{"formula": "MnWN2", "sg": "Pbcm", "xc": "r2SCAN", "density [g/cm³]": 10.91, "cohesive energy [eV/atom]": 5.82}
{"formula": "TbCrTeO6", "sg": "P-31c", "xc": "r2SCAN+U", "density [g/cm³]": 6.48, "energy above competing phases [meV/atom]": -12}
{"formula": "a-Te0.52Se0.3Sb0.18", "xc": "r2SCAN+rVV10", "remark": "a learned potential made the glass", "density [g/cm³]": 5.49}
{"formula": "Pb1 Se3", "sg": "P-42_1m, no. 113", "xc": "r2SCAN+rVV10", "density [g/cm³]": 7.28, "energy above competing phases [meV/atom]": 93, "cohesive energy [eV/atom]": 3.04}
{"formula": "TiVCrSb3", "sg": "P-6c2", "xc": "r2SCAN", "density [g/cm³]": 6.59, "energy above competing phases [meV/atom]": 19, "cohesive energy [eV/atom]": 3.72, "states at Fermi level [per eV per atom]": 0.41}
{"formula": "As2 Se1 Y2 Zn1", "sg": "Pnma, no. 62", "xc": "r2SCAN+rVV10", "density [g/cm³]": 5.68, "energy above competing phases [meV/atom]": 80, "cohesive energy [eV/atom]": 4.62}
{"formula": "Ba4CaNb3O12", "sg": "Im-3m", "xc": "r2SCAN", "density [g/cm³]": 6.10}
{"formula": "Cs2PbCl6", "sg": "Fm-3m", "xc": "r2SCAN+rVV10", "density [g/cm³]": 4.09, "energy above competing phases [meV/atom]": -67, "cohesive energy [eV/atom]": 3.08}